Calculated properties

[r²SCAN] Ir3YB2 (P6/mmm): unit cell volume = 80.16 Å³, number of atoms in the cell = 6
[r2SCAN+U] CeRaCl4 (C2/c): unit cell volume (Z = 4) = 755.3 Å³
[r2SCAN+rVV10] cupric perrhenate (P-1): unit cell volume = 165.7 Å³, number of formula units Z = 1
[HISS] B3AlP2Sb2 (P3m1): unit cell volume (8 atoms) = 134.0 Å³, volume per atom = 16.75 Å³
[rVV10] cristobalite-like germanium(IV) selenide (I-42d): unit cell volume = 331.5 Å³, number of atoms in the cell = 12, volume per atom = 27.62 Å³
[PET-OMat-S (machine-learned potential)] elemental tin (Imma): unit cell volume = 113.9 Å³, number of atoms in the cell = 4
[r²SCAN] BaSiSe3 (C2/m): unit cell volume (Z = 4) = 583.7 Å³, volume per atom = 29.19 Å³
[non-SCC DFTB (tight binding)] silicon(IV) oxide (Cmce): unit cell volume = 790.2 Å³, number of formula units Z = 16, volume per atom = 16.46 Å³